DFT results

Sc3Ta2N5O2 (I4/mmm) | DFT (r2SCAN) | unit cell volume (24 atoms) 300.5 Å³
orthorhombic Ag2CsBr2Cl (Ama2, orthorhombic) | DFT (PBEsol) | unit-cell volume (Z = 4) 762.7 Å³ | volume per atom 31.78 Å³
tetragonal MnYSi (P4/nmm, tetragonal) | DFT (r2SCAN) | cell volume V (Z = 2) 115.9 Å³
B2 ZnAu (Pm-3m, cubic) | DFT (r2SCAN) | unit cell volume 31.22 Å³ | number of formula units Z 1